| Compound | Space group | Theory | Result |
|---|---|---|---|
| gallium(III) phosphide | - | PET-OMat-S (machine-learned potential) | unit-cell volume 167.0 Å³; number of formula units Z 4 |
| L12 Pt3Ga | Pm-3m | LAK | volume of the conventional unit cell 62.04 Å³; number of atoms in the cell 4; volume per atom 15.51 Å³ |
| Ca2RhO4 | I4/mmm | r2SCAN | unit cell volume 174.7 Å³; number of atoms in the cell 14 |
| NaAcPb2Se4 | I-4m2 | HSE06 | volume of the conventional unit cell 474.9 Å³; number of formula units Z 2 |
| Y3TcRuSi3 | Cmc2_1 | r2SCAN | cell volume V 623.4 Å³; number of atoms in the cell 32 |
| strontium pyroantimonate weberite | - | r2SCAN+U | cell volume 600.2 Å³; number of atoms in the cell 44 |
| Lu2HgF8 | Ama2 | HSE06 | cell volume (Z = 4) 723.8 Å³ |
| Ga2Al3SbAs4 | I-4m2 | PBEsol | cell volume V 481.3 Å³; number of formula units Z 2 |
| LuNiAl2 | Cmcm | r2SCAN | unit cell volume 267.8 Å³; number of atoms in the cell 16 |
| Cd5S2Se2Te | I-4m2 | PBEsol | cell volume V 557.9 Å³; number of atoms in the cell 20 |
| GaAlNSb | Cm | PET-MAD-S 1.6 (machine-learned potential) | volume of the unit cell (16 atoms) 294.0 Å³ |
| AgLi5AlSn | R3m | PBEsol | cell volume (hexagonal axes) 398.7 Å³; number of atoms in the cell 24; volume per atom 16.61 Å³ |
| Ti4AlC2S | P-6m2 | LDA | cell volume V (Z = 1) 100.6 Å³; volume per atom 12.58 Å³ |
| C8H14O5 | P2_1 | r2SCAN+rVV10 | unit cell volume (Z = 2) 412.0 Å³ |
| Cu7Ni4Ti2VO14 | C2/m | r2SCAN+U | volume of the unit cell 620.5 Å³; number of atoms in the cell 56; volume per atom 11.08 Å³ |
| BaSn2Sb2 | R-3m | r2SCAN | unit cell volume (hexagonal axes) 523.0 Å³; number of formula units Z 3; volume per atom 34.87 Å³ |
| Ba2SrP2O8 | R-3m | PET-OMat-S+D3(BJ) (machine-learned potential) | cell volume (hexagonal axes) 559.4 Å³; number of formula units Z 3; volume per atom 14.34 Å³ |
| In | Pm-3m | revPBE+D3 | unit cell volume 29.17 Å³; number of atoms in the cell 1; volume per atom 29.17 Å³ |
| BaPb3F8 | Pm-3m | PET-OMAD-S (machine-learned potential) | cell volume 212.4 Å³; number of atoms in the cell 12 |
| Nb3TiSi2Sn2 | P-6m2 | HSE06 | conventional cell volume (Z = 2) 299.6 Å³ |
| Hf6O11S | P2_1/c | r2SCAN | unit cell volume (Z = 4) 856.8 Å³ |
| neodymium oxyselenide | P-3m1 | r2SCAN | cell volume V (Z = 1) 97.85 Å³; volume per atom 19.57 Å³ |
| cadmium(II) telluride | - | RPBE+U+SOC | conventional cell volume (8 atoms) 303.7 Å³ |
| Ga5AlN5Sb | Cm | PBE | conventional cell volume (Z = 2) 347.8 Å³ |